Computed values

| Crystal | Space group | Functional | 4p orbital population per Rb atom (occupied states) | Centre of gravity of the occupied Rb 4p states with respect to the top of the valence band [eV] | 6s orbital population per Tl atom (occupied states) | Centre of gravity of the occupied Tl 6s states with respect to the top of the valence band [eV] | 6p orbital population per Tl atom (occupied states) | Centre of gravity of the occupied Tl 6p states with respect to the top of the valence band [eV] |
|---|---|---|---|---|---|---|---|---|
| Rb3Tl3ZnF8 | R-3m | DFT-r2SCAN | 6.0 | -8.64 | 1.8 | -2.44 | 0.5 | -2.65 |